First-principles data

NiSi3P4 (I-42m, tetragonal) was studied in r2SCAN, where its total magnetic moment per atom equals 0.00 μB per atom. Within r2SCAN+rVV10, Tl3VO4 (Imm2, orthorhombic) is found to have a total magnetic moment per atom of 0.00 μB per atom. Within DD-RSH-CAM, Mg2MnI3Br3 (P1, triclinic) is found to have a total magnetic moment per atom of 0.56 μB per atom. Within r2SCAN+rVV10, KLiNpBr5 (C2/c, monoclinic) is found to have a total magnetic moment per atom of 0.50 μB per atom. Fe2Pt8Al (C2/m, monoclinic) was studied in r2SCAN, where its total magnetic moment per atom equals 0.77 μB per atom. Within r2SCAN, NaEuTl2 (Fm-3m, cubic) is found to have a total magnetic moment per atom of 0.00 μB per atom. Sr2FeCuO4 (C2/m) (2 + 2 superlattice) was studied in HSE06 (remark: not the ground state), where its total magnetic moment per atom equals 0.38 μB per atom. Ca8In2Ge (C2/m, monoclinic) was studied in r2SCAN, where its total magnetic moment per atom equals 0.16 μB per atom.